First-principles data

We ran GGA-PBE on indium bismuthide (InBi) (P4/nmm) and found that its volume of the unit cell (4 atoms) is 124.5 Å³.